Simulation summary

| compound | space group | functional | result |
|---|---|---|---|
| orthorhombic Ru2Ge3 | - | GW (G0W0@r2SCAN) | Z(VBM) 0.79; quasi-particle pole strength at the conduction band bottom 0.74 |
| CuVO4 | Imma | GW (G0W0@r2SCAN) | Z(VBM) 0.65; quasi-particle pole strength at the conduction band bottom 0.65 |
| SrYCuTe2S | Cmcm | GW (G0W0@r2SCAN) | Z(VBM) 0.75; quasi-particle pole strength at the conduction band bottom 0.78 |
| Cu2HgSiSe2S2 | Fmm2 | GW (G0W0@r2SCAN) | Z(VBM) 0.69; quasi-particle pole strength at the conduction band bottom 0.75 |
| Cu2CdSiSeS3 | Cm | GW (G0W0@r2SCAN) | Z(VBM) 0.72; quasi-particle pole strength at the conduction band bottom 0.80 |
| Cu2InGaTe4 | I-4 | GW (G0W0@r2SCAN) | Z(VBM) 0.72; quasi-particle pole strength at the conduction band bottom 0.77 |
| infinite-layer SrCuO2 | P4/mmm | GW (G0W0@HSE06) | Z(VBM) 0.77; quasi-particle pole strength at the conduction band bottom 0.84 |
| Zn8TeSe7 | F-43m | GW (G0W0@r2SCAN) | Z(VBM) 0.78; quasi-particle pole strength at the conduction band bottom 0.81; calculated band gap with SOC 2.24 eV |
| BaAgSb | P6_3/mmc | GW (G0W0@HSE06) | Z(VBM) 0.78; quasi-particle pole strength at the conduction band bottom 0.78 |
| Cu2MgGeTe4 | I-42m | GW (G0W0@r2SCAN) | Z(VBM) 0.69; quasi-particle pole strength at the conduction band bottom 0.73 |
| Cd4ZnO5 | R3m | GW (G0W0@HSE06) | Z(VBM) 0.74; quasi-particle pole strength at the conduction band bottom 0.81 |
| Ag2CdSnS4 | I-42m | GW (G0W0@r2SCAN) | Z(VBM) 0.74; quasi-particle pole strength at the conduction band bottom 0.78 |